Simulation summary

| crystal | space group | system | method | remark | result |
|---|---|---|---|---|---|
| VSiO(PO4)2 | P4/ncc | neutral vanadium-site vacancy, μ_V at the V-rich limit | r2SCAN+U | - | variation of the total magnetic moment 1 μ_B |
| Ru(10-10) surface | P63/mmc | outermost layer Ru, subsurface 2 Ru | r²SCAN | - | γ_surf 2.76 J m⁻² |
| Co2ZnSn intermetallic | Fm-3m | under biaxial strain of +0.8% in the (110) plane | r²SCAN | - | crystal density 9.402 g/cm³; avg. NN distance rNN 2.574 Å; minimum distance from Co to its nearest neighbors 2.572 Å; distance from cobalt to the furthest atom in its first coordination sphere 2.603 Å; out-of-plane strain ε⊥ for the (110) orientation -0.577 % |
| Gd3Zn11 intermetallic | Immm | - | r²SCAN | - | elastic modulus c11 159 GPa; elastic modulus c12 71.0 GPa; elastic modulus c13 28.8 GPa; elastic modulus c22 100 GPa; elastic modulus c23 69.2 GPa; elastic modulus c33 143 GPa |
| calcium ruthenium iridium boride CaRuIrB2 | I-4m2 | - | r²SCAN | - | ε″ (interband, 0.5 eV) 0.04; ε″ (interband, 0.75 eV) 1.6; ε″ (interband, 1 eV) 7.0; ε″ (interband, 1.25 eV) 6.3; ε″ (interband, 1.5 eV) 4.7; ε″ (interband, 2 eV) 9.2 |
| HfGe2O6 | C2/c | hole-type charge carriers | r2SCAN + SOC | - | thermopower S with 1e+18 carriers/cm³ at 300 K 691 uV/K; thermopower S with 1e+19 carriers/cm³ at 300 K 492 uV/K; thermopower S with 1e+20 carriers/cm³ at 300 K 296 uV/K; thermopower S with 1e+21 carriers/cm³ at 300 K 114 uV/K |
| Mg3ZrRh4 intermetallic | R-3m | - | PBEsol | - | formation energy -0.62 eV per atom |
| HfNbTa2Ge2 | Cmcm | at 10 GPa | r²SCAN | without LO-TO splitting | highest-frequency Γ mode without LO–TO splitting 292 1/cm |
| cubic Sc2O3 | Ia-3 | F on O's site next to Mg on Sc's site | PBE0 | - | (1+/0) charge transition level above the VBM 0.82 eV |
| Cd2Hg2STe3 | P3m1 | under biaxial strain of +0.5% in the (0001) plane | SevenNet-0 (machine-learned potential) | - | average volume per atom 34.4 A^3/atom |
| chromium nickel silicide CrNi9Si2 | P4/mmm | - | r²SCAN | metallic, and in good metals electrons carry most of the heat | ratio of bulk to shear moduli (K/G) 2.13; longitudinal elastic wave velocity (vl) 6.63 km/s; S-wave velocity VS 3.56 km/s; average speed of sound 3.98 km/s; characteristic Debye temperature Θ 540 K; κL,min 1.6 W m-1 K-1 |
| Sc2Ti2O5Se2 | I4/mmm | - | r2SCAN + SOC | - | spin splitting ΔEVB 0.00 meV; linear spin-splitting coefficient for holes 0.00 eV Å; spin splitting of the conduction band 0.00 meV; spin-splitting parameter α of the conduction band 0.00 eV Å |